DFT results

HfGeS3 [Pnma], at 300 K | r²SCAN+rVV10 | median group velocity of heat-carrying phonons along the direction of highest thermal conductivity 1.8 km s⁻¹ | median relaxation time τ of the heat carriers in the direction of maximum thermal conductivity 9.1 ps
laitakarite (Bi₄Se₃) [R-3m], absolute temperature 300 K | r²SCAN+rVV10 | median group velocity of heat-carrying phonons along the direction of highest thermal conductivity 0.87 km s⁻¹ | median relaxation time τ of the heat carriers in the direction of maximum thermal conductivity 15 ps
MgMoN2 [P63/mmc], at 600 K | r2SCAN | median group velocity of heat-carrying phonons along the direction of highest thermal conductivity 3.7 km s⁻¹ | median relaxation time τ of the heat carriers in the direction of maximum thermal conductivity 6.0 ps
ordered W₀.₅Mo₀.₅TeSe [P3m1], absolute temperature 600 K | r²SCAN+rVV10 | median group velocity of heat-carrying phonons along the direction of lowest thermal conductivity 1.3 km s⁻¹ | median phonon lifetime (heat-carrying modes, minimum-κ direction) 88 ps
Ba₂Ag₂NpS₅ [C2/m], absolute temperature 300 K | r²SCAN+rVV10 | median group velocity of heat-carrying phonons along the direction of lowest thermal conductivity 1.3 km s⁻¹ | median phonon lifetime (heat-carrying modes, minimum-κ direction) 22 ps
PtGe2 [Pnnm], at 300 K | r2SCAN | median group velocity of heat-carrying phonons along the direction of lowest thermal conductivity 1.5 km s⁻¹ | median phonon lifetime (heat-carrying modes, minimum-κ direction) 12 ps
CaAl₂Se₄ [Cccm], absolute temperature 600 K | r²SCAN+rVV10 | median group velocity of heat-carrying phonons along the direction of lowest thermal conductivity 1.6 km s⁻¹ | median phonon lifetime (heat-carrying modes, minimum-κ direction) 2.9 ps
BiSiTe₃ [P-31m], absolute temperature 300 K | r²SCAN+rVV10 | median group velocity of heat-carrying phonons along the direction of lowest thermal conductivity 0.86 km s⁻¹ | median phonon lifetime (heat-carrying modes, minimum-κ direction) 58 ps
Y₄O₄S₃ [Amm2], absolute temperature 300 K | r2SCAN | median group velocity of heat-carrying phonons along the direction of lowest thermal conductivity 2.4 km s⁻¹ | median phonon lifetime (heat-carrying modes, minimum-κ direction) 19 ps
indium sesquiselenide (In₂Se₃) [Imm2], absolute temperature 600 K | r²SCAN+rVV10 | median group velocity of heat-carrying phonons along the direction of highest thermal conductivity 1.3 km s⁻¹ | median relaxation time τ of the heat carriers in the direction of maximum thermal conductivity 4.8 ps
black P [Cmce], at 300 K | r²SCAN+rVV10 | median group velocity of heat-carrying phonons along the direction of lowest thermal conductivity 2.1 km s⁻¹ | median phonon lifetime (heat-carrying modes, minimum-κ direction) 32 ps
triclinic cupric tungstate, absolute temperature 300 K | r2SCAN | median group velocity of heat-carrying phonons along the direction of highest thermal conductivity 2.1 km s⁻¹ | median relaxation time τ of the heat carriers in the direction of maximum thermal conductivity 11 ps
NiSiO3 [C2/c], at 600 K | r²SCAN+U | median group velocity of heat-carrying phonons along the direction of lowest thermal conductivity 2.6 km s⁻¹ | median phonon lifetime (heat-carrying modes, minimum-κ direction) 2.4 ps
B [Pnnm], at 300 K | r2SCAN | median group velocity of heat-carrying phonons along the direction of highest thermal conductivity 9.2 km s⁻¹ | median relaxation time τ of the heat carriers in the direction of maximum thermal conductivity 32 ps
SrCuScSe2S [Cmcm], at 600 K | r2SCAN | median group velocity of heat-carrying phonons along the direction of highest thermal conductivity 1.9 km s⁻¹ | median relaxation time τ of the heat carriers in the direction of maximum thermal conductivity 3.2 ps
ZnPtTeO₆ [P-31c], absolute temperature 600 K | r2SCAN | median group velocity of heat-carrying phonons along the direction of highest thermal conductivity 2.7 km s⁻¹ | median relaxation time τ of the heat carriers in the direction of maximum thermal conductivity 6.4 ps
YInSe₃ [R3m], absolute temperature 300 K | r²SCAN+rVV10 | median group velocity of heat-carrying phonons along the direction of highest thermal conductivity 1.4 km s⁻¹ | median relaxation time τ of the heat carriers in the direction of maximum thermal conductivity 23 ps
sodium iron double molybdate (NaFeMo₂O₈) [C2/c], absolute temperature 300 K | r²SCAN+U | median group velocity of heat-carrying phonons along the direction of highest thermal conductivity 1.8 km s⁻¹
SrVHTeO6 [P21/c], at 300 K | r2SCAN | median group velocity of heat-carrying phonons along the direction of highest thermal conductivity 1.8 km s⁻¹
NaGaTe₂ [I4/mcm], absolute temperature 300 K | r²SCAN+rVV10 | median group velocity of heat-carrying phonons along the direction of highest thermal conductivity 1.5 km s⁻¹ | median relaxation time τ of the heat carriers in the direction of maximum thermal conductivity 3.8 ps
Ca₃Sn₂S₇ [P6₃], absolute temperature 600 K | r²SCAN+rVV10 | median group velocity of heat-carrying phonons along the direction of lowest thermal conductivity 1.7 km s⁻¹ | median phonon lifetime (heat-carrying modes, minimum-κ direction) 13 ps
grumiplucite (Bi₂HgS₄) [C2/m], absolute temperature 300 K | r²SCAN+rVV10 | median group velocity of heat-carrying phonons along the direction of lowest thermal conductivity 1.1 km s⁻¹ | median phonon lifetime (heat-carrying modes, minimum-κ direction) 22 ps
InSbTe₃ [P2₁/m], absolute temperature 300 K | r²SCAN+rVV10 | median group velocity of heat-carrying phonons along the direction of highest thermal conductivity 1.2 km s⁻¹ | median relaxation time τ of the heat carriers in the direction of maximum thermal conductivity 12 ps
YAlSe₃ [Cmc2₁], absolute temperature 300 K | r²SCAN+rVV10 | median group velocity of heat-carrying phonons along the direction of highest thermal conductivity 1.8 km s⁻¹ | median relaxation time τ of the heat carriers in the direction of maximum thermal conductivity 19 ps